First-principles data

crystal  space group  case  theory  remark  result
Hf<sub>2</sub>TaRh  P4/mmm, No. 123  -  r²SCAN  -  unscreened free-carrier plasma energy ħω_p 4.86 eV; lowest unscreened intraband plasma energy over electric-field directions 3.11 eV; lowest plasmon energy 19.48 eV; plasmonic quality factor −ε<sub>1</sub>/ε<sub>2</sub> at 633 nm 0.36; solar-weighted absorptance of an optically thick sample 37 %; luminous transmittance of a 10 nm thick film 29 %
La<sub>2</sub>Pd<sub>3</sub>Al<sub>2</sub>  Cmcm, No. 63  -  r²SCAN  -  intraband plasma energy at the r2SCAN level 3.03 eV; r2SCAN resistivity of a square wire of width 8 nm at 300 K 54.2 uOhm cm; phonon-limited resistivity at 77 K from the Ziman formula (r2SCAN) 9.93 uOhm cm; Drude mean free time of electrons at 300 K from the r2SCAN functional 10.1 fs; temperature coefficient of resistivity (TCR) due to electron-phonon scattering at 300 K 0.355 % per K; maximum-to-minimum directional resistivity ratio from the r²SCAN functional 1.94
amorphous Co66B22W12  -  -  r²SCAN  a learned potential made the glass; this method failed its lab check  lattice thermal conductivity at 300 K 0.74 W/m-K
Nb<sub>3</sub>VB<sub>8</sub>  P6/mmm, No. 191  spin-orbit: if heavy  r²SCAN  -  α²F-weighted log-average phonon energy from r2SCAN, including any correction for SOC 32.4 meV; defect-free London length λ<sub>L</sub> calculated with r2SCAN, including the spin-orbit correction if any 36 nm; intrinsic coherence length ξ<sub>0</sub> (r²SCAN, SOC-corrected where applicable) 59 nm; r2SCAN pairing gap variation over the Fermi surface, with spin-orbit correction if any 54 %; λ⟨ω²⟩ (r2SCAN, with any SOC correction) 1409 meV²
Sn<sub>5</sub>Po<sub>6</sub>  C2/m, No. 12  -  r2SCAN+rVV10  -  DOS at E<sub>F</sub> 0.60 per eV per atom
Y<sub>5</sub>ZnGa<sub>2</sub>  I4/mcm, No. 140  -  r²SCAN  -  absolute value of the nuclear quadrupole coupling constant of gallium 13.6 MHz; highest NQR transition frequency for Ga 7.23 MHz
Sr<sub>3</sub>PtZn<sub>3</sub>  C2/m, No. 12  -  r²SCAN  -  N_4d(E<sub>F</sub>) of Sr in states/(eV·Sr atom) 0.74; N_5d(E<sub>F</sub>) of Pt in states/(eV·Pt atom) 0.16; N_3d(E<sub>F</sub>) of Zn in states/(eV·Zn atom) 0.006
TlAcCl  R-3m, No. 166  -  r2SCAN+rVV10  -  effective mass of conduction electrons within the a–b plane 0.19 m_e; electron effective mass m<sub>e</sub>* along the c direction 0.58 m_e
Y<sub>4</sub>Pd<sub>3</sub>Cu  Pmm2, No. 25  neutral vacancy on the Y sublattice (VY) (next to 2 Cu and 5 Pd), supercell of 32 atoms  r²SCAN  -  average outward breathing displacement of the defect's nearest neighbours 0.018 Å; maximum atomic displacement in the host lattice 0.100 Å
Mg<sub>3</sub>BiN  Pm-3m, No. 221  -  r2SCAN + spin-orbit coupling  The undoped crystal's own electrons and holes change the coefficient by 10 μV/K or more up to 10¹⁸ per cm³ at 900 K, and the second set's often at heavier doping and lower temperature too. Those values hang on the gap, and on giving electrons and holes the same relaxation time. r2SCAN usually makes a gap too narrow. HSE06 gives these bands a gap of 0.80 eV  undoped conductivity σ divided by scattering time τ at 600 K 0.0056 ×10¹⁸ per Ω m s; undoped conductivity σ divided by scattering time τ at 900 K 0.099 ×10¹⁸ per Ω m s
ZrMoO<sub>4</sub>  P2<sub>1</sub>/c, No. 14  -  SCAN  -  heat of formation -2.9 eV/atom
WNiSi2  Cm  -  r²SCAN  -  atomic volume 13 A^3/atom
strontium nickelate(11-20) surface  P6<sub>3</sub>mc, No. 186  O-terminated, with SrNiO beneath, from the bulk band edges  r2SCAN+U  -  surface IP 6.4 eV
Mn<sub>5</sub>Rh<sub>6</sub>As  Immm, No. 71  -  r²SCAN  -  spontaneous magnetization 1.56 T; degree of spin polarisation at the Fermi energy 55 %
PbTi2O6  C2/m  Tb on Pb's site, in equilibrium with the phases into which the crystal would decompose  r2SCAN with HSE06 band edges  -  formation energy (charge -1, Fermi level at VBM) 1.71 eV
strontium thiogallate(0 0 1) surface  Fddd, No. 70  terminated by a half-occupied layer of Sr, with S beneath, from the bulk band edges  HSE06  -  surface electron affinity (EA) 1.0 eV
Ag2Se  P212121  (101) surface  RPBE  relaxed again to a volume 10% larger than its try's  OH adsorption energy (RPBE) 1.43 eV
BaCa<sub>3</sub>Zn<sub>2</sub>  P4mm, No. 99  -  GGA-PBEsol  -  minimum optical phonon frequency ω<sub>min</sub> at the Γ point (imaginary modes negative) 42.61 1/cm
MnP<sub>2</sub>O<sub>7</sub>  Pa-3, No. 205  -  r2SCAN+U  -  theoretical bandgap 2.1 eV
C<sub>12</sub>H<sub>28</sub>O<sub>4</sub>P<sub>2</sub>S<sub>4</sub>  P-1, No. 2  -  r2SCAN + spin-orbit coupling  -  r2SCAN gap with SOC 3.30 eV
Cu<sub>2</sub>AgAu  Fm-3m, No. 225  -  r²SCAN  -  DOS at E<sub>F</sub> 0.28 per eV per atom
Sn2BiAs  R-3m  -  r2SCAN+rVV10  -  spectral extent of optical hyperbolicity 0.00 eV; ⟨ε<sub>2</sub>^inter⟩ (800–2500 nm) 56
orthorhombic lanthanum ytterbium oxide  Pnma, No. 62  absolute temperature 300 K  r²SCAN  -  lattice heat conductivity 2.9 W/m-K; isotope-pure lattice thermal conductivity (LTC) 2.9 W/m-K; lattice thermal conductivity of a polycrystal with 100 nm grains 2.0 W/m-K; phonon thermal diffusivity D<sub>ph</sub> 1.2 mm²/s; constant-volume heat capacity 2.39 MJ/(m³ K); heat-capacity-weighted anharmonic phonon linewidth as a percentage of frequency 4.3
GdYO<sub>2</sub>Te  I4mm, No. 107  -  r²SCAN  -  Néel transition temperature 4.1 K; mean-field transition temperature T<sub>MF</sub> 10 K; Curie-Weiss temperature θ<sub>CW</sub> -9.4 K; width of the magnon spectrum 0.81 meV; largest spin-wave velocity 0.30 km s⁻¹
La<sub>2</sub>RuIrO<sub>7</sub>(0 1 0) surface  Imma, No. 74  -  r²SCAN  -  surface energy per unit area 1.1 J m⁻²
BeO  P63mc  Cl migration by the vacancy mechanism, wurtzite, on O's site, paired with a vacancy of O, charge +3  r²SCAN  The guest and the vacancy have formal charges of one sign, so they may repel, and be kept together only by the definition  (0 0 1) in-plane migration barrier 2.44 eV; highest solute-jump saddle-point energy E<sub>sp</sub> 1.29 eV; upper bound on the 3D migration barrier 2.69 eV
In<sub>2</sub>Sn<sub>2</sub>O<sub>5</sub>  P-3m1, No. 164  -  rev-vdW-DF2  -  heat of formation -1.3 eV/atom
CuAl<sub>0.25</sub>Ga<sub>0.75</sub>Se<sub>2</sub>  I-42d, No. 122  random substitutional alloy  r²SCAN  -  atomic volume 22 A^3/atom
SmTiGe  I4/mmm  -  r²SCAN  -  Ge 4p orbital occupancy per atom 3.2; band center ε_4p − E<sub>F</sub> of occupied Ge states -2.23 eV
Rb2ZrTiS5  Cmc21  -  r2SCAN+rVV10  -  energy above the ground-state hull 54 meV per atom; cohesive energy per atom 4.73 eV/atom; ρ 3.14 g/cm^3
ScCu<sub>2</sub>Ga  P4/mmm, No. 123  -  rev-vdW-DF2  -  density of electronic states g(E) within roughly 0.2 eV on either side of the Fermi level 0.439 states/eV per atom; mean magnitude of the group velocity on the Fermi surface 5.393 10⁵ m/s
SrPdH<sub>4</sub>  Immm, No. 71  [001]–[100] shear strain: +3%  HSE06  -  minimum optical phonon frequency ω<sub>min</sub> at the Γ point (imaginary modes negative) 101.9 1/cm